| formula | space group | functional | result |
|---|---|---|---|
| Y4NiS3 | P2/c | r2SCAN meta-GGA | Y-4d N(E_F) per eV per Y atom 0.57; Ni-3d N(E_F) per eV per Ni atom 0.28; S-3p N(E_F) per eV per S atom 0.047 |
| ScHf4In5 | P4/mmm | r2SCAN meta-GGA | Sc-3d N(E_F) per eV per Sc atom 0.75; Hf-5d N(E_F) per eV per Hf atom 0.83; In-5s N(E_F) per eV per In atom 0.019; In-5p N(E_F) per eV per In atom 0.18 |
| MgHf4Rh5 | P4/mmm | r2SCAN meta-GGA | Hf-5d N(E_F) per eV per Hf atom 0.59; Rh-4d N(E_F) per eV per Rh atom 0.50 |
| HfNi3P2 | C2/m | r2SCAN meta-GGA | Hf-5d N(E_F) per eV per Hf atom 0.63; Ni-3d N(E_F) per eV per Ni atom 0.50; P-3p N(E_F) per eV per P atom 0.20 |
| Ti3Pd12Zn | P4/mmm | r2SCAN meta-GGA | Ti-3d N(E_F) per eV per Ti atom 0.43; Pd-4d N(E_F) per eV per Pd atom 0.37; Zn-3d N(E_F) per eV per Zn atom 0.015 |
| Cr5Rh6Al | Immm | r2SCAN meta-GGA | Cr-3d N(E_F) per eV per Cr atom 0.84; Rh-4d N(E_F) per eV per Rh atom 0.58; Al-3p N(E_F) per eV per Al atom 0.33 |
| Sc5PdZn4 | P4/mmm | r2SCAN meta-GGA | Sc-3d N(E_F) per eV per Sc atom 1.02; Pd-4d N(E_F) per eV per Pd atom 0.15; Zn-3d N(E_F) per eV per Zn atom 0.019 |
| BiSn3S6 | P2_1/m | r²SCAN+rVV10 | Bi-6s N(E_F) per eV per Bi atom 0.027; Bi-6p N(E_F) per eV per Bi atom 0.082; Sn-5s N(E_F) per eV per Sn atom 0.22; Sn-5p N(E_F) per eV per Sn atom 0.064; S-3p N(E_F) per eV per S atom 0.20 |
| MgTiPt2 | P4/mmm | r2SCAN meta-GGA | Ti-3d N(E_F) per eV per Ti atom 0.81; Pt-5d N(E_F) per eV per Pt atom 0.18 |
| Y4MgGa3 | P4/mmm | r2SCAN meta-GGA | Y-4d N(E_F) per eV per Y atom 0.82; Ga-4s N(E_F) per eV per Ga atom 0.041; Ga-4p N(E_F) per eV per Ga atom 0.21 |
| Mo2CrFe3 | R-3m | r2SCAN meta-GGA | Mo-4d N(E_F) per eV per Mo atom 1.39; Cr-3d N(E_F) per eV per Cr atom 1.02; Fe-3d N(E_F) per eV per Fe atom 0.86 |
| Ta2WSi6 | C222 | r2SCAN meta-GGA | Ta-5d N(E_F) per eV per Ta atom 0.57; W-5d N(E_F) per eV per W atom 0.48; Si-3p N(E_F) per eV per Si atom 0.073 |
| In6Ga7 | R-3m | r2SCAN meta-GGA | In-5s N(E_F) per eV per In atom 0.13; In-5p N(E_F) per eV per In atom 0.28; Ga-4s N(E_F) per eV per Ga atom 0.11; Ga-4p N(E_F) per eV per Ga atom 0.28 |
| CsMnUS3 | Cmcm | r²SCAN+rVV10 | Mn-3d N(E_F) per eV per Mn atom 0.23; U-6d N(E_F) per eV per U atom 0.30; U-5f N(E_F) per eV per U atom 0.57; S-3p N(E_F) per eV per S atom 0.032 |
| Mg2Pd4Al3 | C2/m | r2SCAN meta-GGA | Pd-4d N(E_F) per eV per Pd atom 0.21; Al-3p N(E_F) per eV per Al atom 0.45 |
| LaCuGa | P-6m2 | r2SCAN meta-GGA | La-5d N(E_F) per eV per La atom 0.74; La-4f N(E_F) per eV per La atom 0.077; Cu-3d N(E_F) per eV per Cu atom 0.084; Ga-4s N(E_F) per eV per Ga atom 0.014; Ga-4p N(E_F) per eV per Ga atom 0.50 |
| MnInGaS4 | R3m | r²SCAN+rVV10 | Mn-3d N(E_F) per eV per Mn atom 0.32; In-5s N(E_F) per eV per In atom 0.017; In-5p N(E_F) per eV per In atom 0.004; Ga-4s N(E_F) per eV per Ga atom 0.061; Ga-4p N(E_F) per eV per Ga atom 0.028; S-3p N(E_F) per eV per S atom 0.11 |
| ThCo2Si2 | I4/mmm | r2SCAN meta-GGA | Th-6d N(E_F) per eV per Th atom 0.51; Th-5f N(E_F) per eV per Th atom 0.21; Co-3d N(E_F) per eV per Co atom 0.60; Si-3p N(E_F) per eV per Si atom 0.21 |
| Ca2Ni3PtSn4 | P-4m2 | r2SCAN meta-GGA | Ca-3d N(E_F) per eV per Ca atom 0.34; Ni-3d N(E_F) per eV per Ni atom 0.53; Pt-5d N(E_F) per eV per Pt atom 0.37; Sn-5s N(E_F) per eV per Sn atom 0.037; Sn-5p N(E_F) per eV per Sn atom 0.41 |
| BiSb3 | Pmm2 | r²SCAN+rVV10 | Bi-6s N(E_F) per eV per Bi atom 0.009; Bi-6p N(E_F) per eV per Bi atom 0.069; Sb-5s N(E_F) per eV per Sb atom 0.011; Sb-5p N(E_F) per eV per Sb atom 0.052 |
| TiTaCrMn | F-43m | r2SCAN meta-GGA | Ti-3d N(E_F) per eV per Ti atom 0.81; Ta-5d N(E_F) per eV per Ta atom 0.46; Cr-3d N(E_F) per eV per Cr atom 1.19; Mn-3d N(E_F) per eV per Mn atom 0.63 |
| La4Sb2O | P21/m | r²SCAN+rVV10 | La-5d N(E_F) per eV per La atom 0.83; La-4f N(E_F) per eV per La atom 0.087; Sb-5s N(E_F) per eV per Sb atom 0.007; Sb-5p N(E_F) per eV per Sb atom 0.083; O-2p N(E_F) per eV per O atom 0.048 |
| Zr2Ir2Al | Immm | r2SCAN meta-GGA | Zr-4d N(E_F) per eV per Zr atom 0.98; Ir-5d N(E_F) per eV per Ir atom 0.33; Al-3p N(E_F) per eV per Al atom 0.41 |
| LiMgPtSb | F-43m | r2SCAN meta-GGA | Pt-5d N(E_F) per eV per Pt atom 0.037; Sb-5s N(E_F) per eV per Sb atom 0.048; Sb-5p N(E_F) per eV per Sb atom 0.098 |
| Zr2Pd3Ag | P4mm | r2SCAN meta-GGA | Zr-4d N(E_F) per eV per Zr atom 0.46; Pd-4d N(E_F) per eV per Pd atom 0.080; Ag-4d N(E_F) per eV per Ag atom 0.020 |
| Pt2Ag3Au3 | Immm | r2SCAN meta-GGA | Pt-5d N(E_F) per eV per Pt atom 0.51; Ag-4d N(E_F) per eV per Ag atom 0.064; Au-5d N(E_F) per eV per Au atom 0.12 |
| InSn2S4 | Cmmm | r2SCAN meta-GGA | In-5s N(E_F) per eV per In atom 0.007; In-5p N(E_F) per eV per In atom 0.004; Sn-5s N(E_F) per eV per Sn atom 0.26; Sn-5p N(E_F) per eV per Sn atom 0.14; S-3p N(E_F) per eV per S atom 0.21 |
| Li2Ag2Al | C2/m | r2SCAN meta-GGA | Ag-4d N(E_F) per eV per Ag atom 0.075; Al-3p N(E_F) per eV per Al atom 0.96 |
| La2NiN | Cmcm | r2SCAN meta-GGA | La-5d N(E_F) per eV per La atom 0.56; La-4f N(E_F) per eV per La atom 0.065; Ni-3d N(E_F) per eV per Ni atom 0.36; N-2p N(E_F) per eV per N atom 0.065 |
| BaCu2Al9 | I4_1/amd | r2SCAN meta-GGA | Ba-5d N(E_F) per eV per Ba atom 0.44; Cu-3d N(E_F) per eV per Cu atom 0.095; Al-3p N(E_F) per eV per Al atom 0.24 |
| EuRu2Ge2 | I4/mmm | r2SCAN meta-GGA | Eu-5d N(E_F) per eV per Eu atom 0.36; Eu-4f N(E_F) per eV per Eu atom 1.45; Ru-4d N(E_F) per eV per Ru atom 0.66; Ge-4s N(E_F) per eV per Ge atom 0.029; Ge-4p N(E_F) per eV per Ge atom 0.18 |
| MnCoRhGa | F-43m | r2SCAN meta-GGA | Mn-3d N(E_F) per eV per Mn atom 0.27; Co-3d N(E_F) per eV per Co atom 0.29; Rh-4d N(E_F) per eV per Rh atom 0.25; Ga-4s N(E_F) per eV per Ga atom 0.024; Ga-4p N(E_F) per eV per Ga atom 0.14 |